First-principles data

formula; symmetry; method; remark; result
Bi₆Rh₆NiMg₄; Im-3m; r2SCAN+rVV10; -; "volume of the unit cell (Z = 2) 649.1 Å³; volume per atom 19.09 Å³"
CoNaCsI₄; P2₁; r2SCAN+rVV10; -; "volume of the conventional unit cell 556.5 Å³; number of formula units Z 2; volume per atom 39.75 Å³"
Nb4VN5; I4/mmm; DFT (r2SCAN); -; conventional cell volume (Z = 2) 209.2 Å³
SrSb₅; C2/m; r2SCAN+rVV10; -; "unit cell volume 362.8 Å³; number of atoms in the cell 12; volume per atom 30.23 Å³"
barite (barium sulfate); -; hybrid DFT (HSE06); -; "conventional cell volume 353.3 Å³; number of atoms in the cell 24; volume per atom 14.72 Å³"
WLuB₄; Cmmm; hybrid DFT (HSE06); -; "unit-cell volume 246.0 Å³; number of formula units Z 4; volume per atom 10.25 Å³"
Sc₂YLaO₆; Pmn2₁; DFT (PBEsol); -; "cell volume 252.4 Å³; number of atoms in the cell 20; volume per atom 12.62 Å³"
BaO₁₀; P4/mmm; r2SCAN+rVV10; -; "cell volume V (11 atoms) 193.9 Å³; volume per atom 17.63 Å³"
Ta₂FeS₆; Cm; r2SCAN+rVV10; -; unit cell volume (Z = 2) 330.7 Å³
Y₂Ba₂TeSe₃H₂; Fmmm; PET-OMAD-S (machine-learned potential); -; "unit cell volume (Z = 4) 1074 Å³; volume per atom 26.84 Å³"
AlPd₂MgLa; P4/nmm; DFT (r2SCAN); -; unit cell volume (Z = 2) 207.6 Å³
WSrF₆; P312; DFT (r2SCAN); -; "volume of the conventional unit cell (8 atoms) 135.5 Å³; volume per atom 16.94 Å³"
La₂CuO₄ (lanthanum cuprate); Cmce; DFT (r2SCAN); -; unit cell volume (28 atoms) 381.4 Å³
LaFeSi2; Cmcm; DFT (PBEsol); -; "unit-cell volume 280.0 Å³; number of atoms in the cell 16"
rock-salt lanthanum antimonide; Fm-3m; SCAN; -; "unit-cell volume 279.7 Å³; number of atoms in the cell 8"
AuW; Pm-3m; DFT-LDA; -; "unit cell volume 32.17 Å³; number of atoms in the cell 2"
CoZnB₂O₅; C2/c; r2SCAN+U; -; "unit cell volume (72 atoms) 732.2 Å³; volume per atom 10.17 Å³"
4H-tin(IV) sulfide; P6₃mc; r2SCAN+rVV10; -; unit cell volume (Z = 2) 138.1 Å³
FeRu4CoAl6; Amm2; PET-OMat-S (machine-learned potential); not the ground state; "volume of the conventional unit cell 315.0 Å³; number of formula units Z 2"
CrNb₃Zr₂; R-3m; DFT (PBEsol); -; "unit-cell volume (hexagonal axes) 328.8 Å³; number of atoms in the cell 18"
Ag₂HgSiTe₄; I-42m; DFT (PBEsol); -; "cell volume 489.3 Å³; number of formula units Z 2"
MgCuLaS₃; P2₁/m; DFT (r2SCAN); -; "volume of the conventional unit cell (12 atoms) 243.2 Å³; volume per atom 20.27 Å³"
Sn2Hg2SeTe3; I4/mmm; PET-OMAD-S (machine-learned potential); -; "conventional cell volume 443.7 Å³; number of formula units Z 2"
Er₂SbO₂; I4/mmm; hybrid DFT (HSE06); -; "unit cell volume 192.1 Å³; number of atoms in the cell 10; volume per atom 19.21 Å³"
GaNi₄Y; Cmmm; hybrid DFT (HSE06); -; "unit-cell volume (12 atoms) 166.2 Å³; volume per atom 13.85 Å³"
PdFr₂H₆; Fm-3m; DFT (r2SCAN); -; "conventional cell volume 771.2 Å³; number of atoms in the cell 36; volume per atom 21.42 Å³"
In5P4Sb; Imm2; MACE-MPA-0 (machine-learned potential); -; unit cell volume (20 atoms) 564.6 Å³
orthorhombic nickel germanide; Pnma; DFT (r2SCAN); -; cell volume V (Z = 4) 106.3 Å³
In₂La₂BaS₇; Pbam; MS2; -; "conventional cell volume 589.2 Å³; number of formula units Z 2"
IrNa₂O₄; P2₁/c; r2SCAN+rVV10; -; "volume of the unit cell 167.3 Å³; number of formula units Z 2"
Ga4Sb3As; P-43m; DFT (PBE); -; "unit cell volume 227.2 Å³; number of atoms in the cell 8"
Au₃W₂Nb; P4/mmm; DFT (PBEsol); -; "volume of the unit cell 97.69 Å³; number of formula units Z 1"